Calculated properties

crystal  space group  theory  result
La2Zn3Ga  Fmmm  DFT-r2SCAN  E above hull 26 meV atom⁻¹; atomisation energy per atom 3.01 eV per atom; DOS(EF) 0.67 per eV per atom; bare Sommerfeld coefficient 9.54 mJ/(mol K²); mass density 6.46 g/cm3
monoclinic Sr2Cu3Zn2  C2/m  DFT-r2SCAN  E above hull 71 meV atom⁻¹; atomisation energy per atom 2.70 eV per atom; DOS(EF) 0.50 per eV per atom; bare Sommerfeld coefficient 8.26 mJ/(mol K²); mass density 5.67 g/cm3
Ag2(SO4)F  C2  r²SCAN+rVV10  E above hull 32 meV atom⁻¹; atomisation energy per atom 3.77 eV per atom; DOS(EF) 0.63 per eV per atom; bare Sommerfeld coefficient 11.84 mJ/(mol K²); mass density 5.50 g/cm3
Ru5PtAl6  Immm  DFT-r2SCAN  E above hull 4 meV atom⁻¹; atomisation energy per atom 5.73 eV per atom; DOS(EF) 0.64 per eV per atom; bare Sommerfeld coefficient 18.0 mJ/(mol K²); mass density 8.94 g/cm3; formation enthalpy with spin-orbit coupling -0.831 eV per atom
monoclinic Ba5Pd2  C2/c  DFT-r2SCAN  E above hull 30 meV atom⁻¹; atomisation energy per atom 2.99 eV per atom; DOS(EF) 0.64 per eV per atom; bare Sommerfeld coefficient 10.64 mJ/(mol K²); mass density 4.97 g/cm3
orthorhombic Ce3Pd4Si4  Immm  DFT-r2SCAN  E above hull 0.0 meV atom⁻¹; atomisation energy per atom 5.22 eV per atom; DOS(EF) 0.90 per eV per atom; bare Sommerfeld coefficient 23.4 mJ/(mol K²); mass density 7.31 g/cm3
La2ScPt3Al4  P-4m2  DFT-r2SCAN  E above hull 110 meV atom⁻¹; atomisation energy per atom 5.33 eV per atom; DOS(EF) 0.66 per eV per atom; bare Sommerfeld coefficient 15.6 mJ/(mol K²); mass density 8.19 g/cm3; formation enthalpy with spin-orbit coupling -1.000 eV per atom
cubic Ti6IrZn  Pm-3  DFT-r2SCAN  E above hull 16 meV atom⁻¹; atomisation energy per atom 4.95 eV per atom; DOS(EF) 0.75 per eV per atom; bare Sommerfeld coefficient 14.16 mJ/(mol K²); mass density 7.11 g/cm3; formation enthalpy with spin-orbit coupling -0.362 eV per atom
tetragonal SrRhIrGa2  I-4m2  DFT-r2SCAN  E above hull 13 meV atom⁻¹; atomisation energy per atom 4.72 eV per atom; DOS(EF) 0.20 per eV per atom; bare Sommerfeld coefficient 2.35 mJ/(mol K²); mass density 9.03 g/cm3; formation enthalpy with spin-orbit coupling -0.696 eV per atom
monoclinic Ba3PtBi3  C2/m  r²SCAN+rVV10  E above hull 58 meV atom⁻¹; atomisation energy per atom 3.87 eV per atom; DOS(EF) 0.38 per eV per atom; bare Sommerfeld coefficient 6.16 mJ/(mol K²); mass density 8.15 g/cm3; formation enthalpy with spin-orbit coupling -0.936 eV per atom
tetragonal Pt8In2Bi  P4/mmm  DFT-r2SCAN  E above hull 31 meV atom⁻¹; atomisation energy per atom 5.11 eV per atom; DOS(EF) 0.46 per eV per atom; bare Sommerfeld coefficient 12.0 mJ/(mol K²); mass density 17.3 g/cm3; formation enthalpy with spin-orbit coupling -0.277 eV per atom
orthorhombic YIrAl  Pnma  DFT-r2SCAN  E above hull 0.0 meV atom⁻¹; atomisation energy per atom 5.96 eV per atom; DOS(EF) 0.55 per eV per atom; bare Sommerfeld coefficient 3.90 mJ/(mol K²); mass density 8.93 g/cm3; formation enthalpy with spin-orbit coupling -1.002 eV per atom